Computed values

Crystal & Space group & Case & Theory & Result \\
\hline
tetragonal FePt$_{2}$Ga & I4/mmm & (100)-oriented surface, 3.9-Å-thick slab & PBEsol+DMFT & largest persistent d-electron local moment in the paramagnet 2.905 μ_B; maximum short-time (τ = 0) d-shell moment 3.009 μ_B \\
monoclinic Lu$_{3}$GeS$_{2}$ & C2/c & - & r²SCAN & average volume per atom 20.9 Å3/atom \\
Rb14Fe17O32 & R32 & - & r²SCAN+U & net magnetization 0.06 μB per atom \\
CrP2 & C2/m & - & r²SCAN & elastic tensor component C$_{11}$ 416 GPa; elastic tensor component C$_{12}$ 63.7 GPa; elastic tensor component C$_{13}$ 97.0 GPa; elastic tensor component C$_{22}$ 322 GPa; elastic tensor component C$_{23}$ 93.1 GPa; elastic tensor component C$_{33}$ 375 GPa \\
rhombohedral ordered Cs$_{1.5}$Rb$_{0.5}$H & R$\bar{3}$m & - & r²SCAN+rVV10 & sliding barrier ΔE$_{slide}$ 0.48 meV Å⁻²; interlayer sliding barrier (at the harder gap if there are two) 0.48 meV Å⁻² \\
Zr2TiGa & P4/mmm & - & r²SCAN & optical reflectivity R at 450 nm 50 %; optical reflectivity R at 550 nm 55 %; optical reflectivity R at 633 nm 59 %; optical reflectivity R at 650 nm 58 % \\
rhombohedral YAuO$_{2}$ & R$\bar{3}$m & n-type carriers & HSE06+SOC & thermoelectric power at 300 K and a carrier density of 1e+18 cm⁻³ -498 μV/K; thermoelectric power at 300 K and a carrier density of 1e+19 cm⁻³ -303 μV/K; thermoelectric power at 300 K and a carrier density of 1e+20 cm⁻³ -127 μV/K; thermoelectric power at 300 K and a carrier density of 1e+21 cm⁻³ -32 μV/K \\
LiFe2Ir4Ga & P4/mmm & neutral Fe vacancy & r²SCAN & change in total cell magnetization due to one vacancy -5.6 μ_B \\
beta-tin(II) tetraborate & - & silicon on the boron site ($\mathrm{Si_{B}}$), 4b position, fractional coordinates 0.12, 0.67, 0.45, optimal growth conditions for forming the defect & r²SCAN with HSE06 band edges & formation energy (E$_{F}$ = E$_{g}$/2) 1.81 eV \\
monoclinic CaAu$_{6}$ & C2/c & - & r²SCAN & plasma energy ħω_p 4.84 eV; root-mean-square Fermi velocity 7.55 ×10⁵ m/s; bulk resistivity × electron mean free path 17.4 ×10⁻¹⁶ Ω m²; ω$_{p}$,min 4.40 eV; largest principal plasma frequency 5.58 eV; best-axis ρλ 13.9 ×10⁻¹⁶ Ω m² \\
trigonal Sn$_{3}$Bi$_{2}$Se$_{6}$ & P$\bar{3}$1m & - & PBEsol & average volume per atom 28.6 Å3/atom \\
orthorhombic Ca$_{2}$Cu & Pnma & - & r²SCAN & 400–700 nm absorption cross section per volume of a sphere in water in the small-particle limit 49 μm²/μm³; 700–1350 nm absorption cross section per volume of a sphere in water in the small-particle limit 5.1 μm²/μm³ \\
monoclinic Sc$_{3}$Co$_{2}$Ge$_{4}$ & C2/m & - & r²SCAN & net magnetization 0.00 μB per atom \\
cubic Ba$_{2}$IrTaO$_{6}$ & Fm$\bar{3}$m & - & r²SCAN shifted to the HSE06 gap & absorption threshold for vertical transitions at α = 10 μm⁻¹ 4.67 eV; direct absorption coefficient at 589 nm 0.00 per μm; ideal solar cell efficiency for a 0.5 μm thick absorber with direct absorption only 0.6 % \\
rhombohedral Rb$_{4}$CdF$_{6}$ & R$\bar{3}$c & - & r²SCAN & V$_{zz}$ at the Cd nucleus 0.08 ×10²¹ V/m²; (V$_{xx}$ − V$_{yy}$)/V$_{zz}$ at the Cd site 0.00; V$_{zz}$ at the F nucleus 4.65 ×10²¹ V/m²; (V$_{xx}$ − V$_{yy}$)/V$_{zz}$ at the F site 0.16 \\
tetragonal Ba$_{2}$Ir$_{3}$InSn$_{4}$ & P$\bar{4}$m2 & Mössbauer hyperfine parameters of 193Ir & r²SCAN & mean isomer shift δ with respect to metallic iridium -0.18 mm/s \\